compound; symmetry; method; result
Fr2SiTe4; C2/m, #12; r2SCAN+rVV10; "unit-cell volume (Z = 4) 1243 Å³; volume per atom 44.38 Å³"
H5O2BF4; P21/c, #14; r2SCAN+rVV10; "conventional cell volume 418.6 Å³; number of formula units Z 4; volume per atom 8.720 Å³"